r2SCAN+rVV10 gives the monoclinic AlGa₃N₄(010) [wurtzite (11-20)]/tetragonal CuInS₂(103) interface a work of separation W_sep of 1.09 J m-2, a shortest nearest-neighbor distance across the interface of 1.79 Å and an interface dipole of -0.858 eV.
r2SCAN+rVV10 predicts that the trigonal HfTe₂(0001)/orthorhombic SrZnO₂(001) interface (remark: this method failed a lab check: work of separation) has a work of separation W_sep of 0.50 J m-2.
r2SCAN+rVV10 predicts that the rhombohedral ZnSnF₆(011̄2)/tetragonal AgGaTe₂(101) interface has a work of separation W_sep of 0.40 J m-2, a shortest nearest-neighbor distance across the interface of 2.03 Å and an interface dipole of 1.12 eV.
r2SCAN+rVV10 predicts that the cubic Mo₃Ga(100)/cubic AuZn(100) interface has a work of separation W_sep of 3.73 J m-2, a shortest nearest-neighbor distance across the interface of 2.55 Å and a contact potential difference Φ(film) − Φ(substrate) of -0.455 eV.
r2SCAN+rVV10 gives F-43m ScNiSb(110) on R-3m Ca2PI(10-14) a work of separation W_sep of 0.878 J m-2, a shortest nearest-neighbor distance across the interface of 2.63 Å and an interface dipole of 1.09 eV.
r2SCAN+rVV10 gives the orthorhombic Cr₃C₂(100)/hexagonal CuScO₂(112̄0) interface (remark: this method failed a lab check: work of separation) a work of separation W_sep of 2.01 J m-2.
r2SCAN+rVV10 predicts that the orthorhombic Cr₃C₂(001)/cubic CaTe(100) interface (remark: this method failed a lab check: work of separation) has a work of separation W_sep of 1.40 J m-2.
r2SCAN+rVV10 predicts that Cd(0001) on ZrSi(210) (FeB structure) has a work of separation W_sep of 1.38 J m-2, a W_adh (upper limit 2 × metal surface energy) of 0.92 J m-2, a wetting angle θ of 0 ° and an interfacial distance of 2.30 Å.
r2SCAN+rVV10 predicts that the hexagonal WC(101̄0)/tetragonal Gd₂BiO₂(103) interface has a work of separation W_sep of 1.75 J m-2, a shortest nearest-neighbor distance across the interface of 1.48 Å and a contact potential difference Φ(film) − Φ(substrate) of 1.69 eV.
r2SCAN+rVV10 predicts that the trigonal TiS₂(0001)/monoclinic ZnV₂O₆(101̄) interface has a work of separation W_sep of 0.32 J m-2, a shortest nearest-neighbor distance across the interface of 2.97 Å and an interface dipole of -0.23 eV.
r2SCAN+rVV10 predicts that the orthorhombic SrBi₂Ta₂O₉(100)/tetragonal SrS₂(112) interface has a work of separation W_sep of 1.26 J m-2, a shortest nearest-neighbor distance across the interface of 2.37 Å and an interface dipole of 1.41 eV.
r2SCAN+rVV10 gives Fm-3m Ag(111) on R-3c IrF3(0001) (remark: this method failed a lab check: work of separation) a work of separation W_sep of 1.56 J m-2.
r2SCAN+rVV10 gives the cubic BaZrO₃(110)/cubic UO₃(110) interface, coincidence cell 2 a work of separation W_sep of 2.52 J m-2, a shortest nearest-neighbor distance across the interface of 2.05 Å and an interface dipole of -0.646 eV.
r2SCAN+rVV10 gives I4/mcm AgAuF4(100) on Cmcm Ta3N5(110) a work of separation W_sep of 1.04 J m-2, a shortest nearest-neighbor distance across the interface of 1.96 Å and an interface dipole of 1.20 eV.
r2SCAN+rVV10 gives the hexagonal Ti₃AlC₂(0001)/hexagonal Zn(0001) interface a work of separation W_sep of 3.25 J m-2, a shortest nearest-neighbor distance across the interface of 2.62 Å and a contact potential difference Φ(film) − Φ(substrate) of 0.629 eV.
r2SCAN+rVV10 gives the cubic Co₂FeAl(110)/orthorhombic RuB₂(110) interface, coincidence cell 3 a work of separation W_sep of 4.34 J m-2, a shortest nearest-neighbor distance across the interface of 1.99 Å and a contact potential difference Φ(film) − Φ(substrate) of -0.494 eV.